Formula	Space group	Theory	Remark	Result
Co$_3$Au intermetallic	Pm$\bar{3}$m	EAM (force field)	-	conventional cell volume 50.45 Å³; number of formula units Z 1; volume per atom 12.61 Å³
ZrAsSe	Immm	r2SCANh	-	conventional cell volume (Z = 4) 246.5 Å³
PuIr$_2$Si$_2$ (plutonium iridium silicide)	P4/nmm	r2SCAN	-	conventional cell volume (Z = 2) 168.1 Å³
Ca$_4$IrN$_3$ (calcium iridium nitride)	C2/m	r2SCAN+rVV10	-	conventional cell volume (16 atoms) 285.8 Å³
RuNiSi$_4$ (ruthenium nickel silicide)	R$\bar{3}$m	PBEsol	-	conventional cell volume (hexagonal axes) 250.7 Å³; number of atoms in the cell 18
TaNbGaC (tantalum niobium gallium carbide)	Pm	PBEsol	-	conventional cell volume (Z = 2) 112.4 Å³
AgGaTe$_2$O$_8$	C2/m	revTPSS	-	conventional cell volume 355.8 Å³; number of atoms in the cell 24
Sr$_2$ZrTiO$_6$ (strontium zirconium titanium oxide)	P4mm	rigid-ion Morse (force field)	doubtful	conventional cell volume 132.1 Å³; number of formula units Z 1
Hf$_5$Sn$_2$Se$_{12}$ (hafnium tin selenide)	R$\bar{3}$m	r2SCAN+rVV10	-	conventional cell volume (hexagonal axes) 1504 Å³; number of formula units Z 3; volume per atom 26.39 Å³
Na$_5$AgSb$_2$S$_6$	Pm	HSE06	-	conventional cell volume (14 atoms) 349.6 Å³; volume per atom 24.97 Å³
CoAl$_2$ intermetallic	Fm$\bar{3}$m	PBEsol	-	conventional cell volume (12 atoms) 176.1 Å³; volume per atom 14.67 Å³
Bi2NiMnO6	P21/c	r2SCAN+U	-	conventional cell volume 231.8 Å³; number of formula units Z 2
Pb4Sn2S2TeSe3	C2	r2SCAN	-	conventional cell volume 696.3 Å³; number of formula units Z 2; volume per atom 29.01 Å³
ordered Mg$_{0.5}$Cd$_{0.5}$Te	P$\bar{3}$m1	r2SCAN	-	conventional cell volume (12 atoms) 329.2 Å³
HfScTi2Si4	Pm	PBEsol	-	conventional cell volume 126.6 Å³; number of formula units Z 1
Mn$_2$GaC (manganese gallium carbide)	C2/m	r2SCAN	-	conventional cell volume 90.93 Å³; number of formula units Z 2
rock-salt SnTe	Fm-3m	LDA	-	conventional cell volume 241.1 Å³; number of formula units Z 4
antiperovskite Sr$_3$NSb	Pm$\bar{3}$m	r2SCAN	-	conventional cell volume (Z = 1) 140.2 Å³
Ta$_4$Pd intermetallic	I4/m	r2SCAN	-	conventional cell volume (Z = 2) 174.3 Å³
AlSc$_2$InN$_4$ (aluminum scandium indium nitride)	I4/mmm	PBEsol	-	conventional cell volume (16 atoms) 174.6 Å³; volume per atom 10.91 Å³
NiFeOS	R3m	PET-OMat-S (machine-learned potential)	doubtful: it relaxed to a cell whose proportions differ from the given one's by over 8%	conventional cell volume (hexagonal axes) 156.4 Å³; number of formula units Z 3
barium zirconium sulfide	P6$_3$/mmc	r2SCAN+rVV10	-	conventional cell volume 253.1 Å³; number of formula units Z 2; volume per atom 25.31 Å³
trigonal strontium digermanide	-	revPBE	-	conventional cell volume (Z = 1) 80.16 Å³
KYPdO$_3$ (potassium yttrium palladium oxide)	Imm2	MACE-MPA-0 (machine-learned potential)	-	conventional cell volume 174.3 Å³; number of atoms in the cell 12
RuB	Immm	PBEsol	-	conventional cell volume (Z = 4) 80.92 Å³
rock-salt ScBi	Fm-3m	r2SCAN+rVV10	-	conventional cell volume (Z = 4) 214.2 Å³; volume per atom 26.77 Å³
Cu$_2$GaAlOSe$_3$	P1	PBEsol	-	conventional cell volume (Z = 1) 145.9 Å³
thorium monotelluride	Pm$\bar{3}$m	r2SCAN+rVV10	-	conventional cell volume (Z = 1) 56.86 Å³
Pd$_2$AuSn$_2$ intermetallic	P3m1	r2SCAN	-	conventional cell volume (5 atoms) 97.55 Å³; volume per atom 19.51 Å³
Mg2BrI3	Pm	r2SCAN+D3(BJ)	-	conventional cell volume (6 atoms) 196.0 Å³
potassium hexafluororuthenate(V)	R$\bar{3}$	PET-OMat-S (machine-learned potential)	-	conventional cell volume (hexagonal axes) 384.2 Å³; number of formula units Z 3
Hf$_4$CN$_3$	Pm$\bar{3}$m	LDA	-	conventional cell volume 90.67 Å³; number of atoms in the cell 8